Computed values

trigonal Cd2 Pb3 Se6 Sn1 (P-3m1) was studied in DFT (r2SCAN), where its unit cell volume (Z = 2) equals 644.6 Å³.
HgTe (P63/mmc) was studied in r²SCAN+rVV10, where its unit cell volume equals 113.4 Å³ and its number of atoms in the cell equals 4.
Within MACE-MPA-0 (machine-learned potential), trigonal Bi2 Na3 P1 S6 (P-3m1) is found to have a unit cell volume of 272.5 Å³, a number of atoms in the cell of 12 and a volume per atom of 22.71 Å³.
Within DFT (PBEsol), orthorhombic In4 O1 S1 Te4 (Imm2) is found to have a unit cell volume (Z = 2) of 788.5 Å³.